Computed values

formula	symmetry	case	method	result
Rh-Co-Pt compound RhCo₄Pt₃	C2/m, monoclinic	(010)-oriented surface, thickness t = 4.0 Å	WC	work function 4.74 eV
Ni-Pt-Sn compound NiPt₂Sn₄	C2/m, monoclinic	-	DFT (r2SCAN)	imaginary part of the interband dielectric function at 3 eV 17; imaginary part of the interband dielectric function at 5 eV 6.5
AgH₃C₅O₃S	P1̄, triclinic	-	DFT (r2SCAN)	hole effective mass at 17° from the normal to the ab plane 1.5 m0; mh* at 23° from [11̄0] 5.5 m0; mh* at 14° from [110] 8.6 m0
Sr-Al-Sn compound SrAlSn	Imm2, orthorhombic	-	DFT (r2SCAN)	ρ_calc 4.48 g/cc; atomisation energy per atom 3.38 eV atom⁻¹; DOS at EF 0.139 per eV per atom